compound & symmetry & theory & result \\
\hline
monoclinic Ra2GeF8 & No. 12 & DFT-r2SCAN & volume of the conventional unit cell 358.4 Å³; number of formula units Z 2; volume per atom 16.29 Å³ \\
rhombohedral Na2SiTeO6 & No. 146 & DFT-r2SCAN & cell volume (hexagonal axes, Z = 3) 341.1 Å³ \\